First-principles data

| compound | space group | method | m_h at 2° to [001] [m_0] | m_h* (∥ b) [m_0] | effective hole mass along a direction tilted 2° from the normal to the b–c plane [m_0] |
|---|---|---|---|---|---|
| rubidium thallium tantalum bromide (RbTl2TaBr8) | P2/m | r2SCAN+rVV10 | 0.65 | 0.99 | 9.1 |